Calculated properties

| Crystal | Symmetry | Theory | Absorption of a small sphere in water (400 to 700 nm) [μm²/μm³] | Absorption of a small sphere in water (700 to 1350 nm) [μm²/μm³] |
|---|---|---|---|---|
| BaLa5 | P4/mmm, no. 123 | DFT-r2SCAN | 17 | 3.9 |
| MgZn4Al2 | I4/mmm, no. 139 | DFT-r2SCAN | 5.1 | 1.7 |
| Zr3RhAl3Ge2 | P-62m, no. 189 | DFT-r2SCAN | 12 | 4.5 |
| Pt2Ga | Pmma, no. 51 | DFT-r2SCAN | 12 | 2.4 |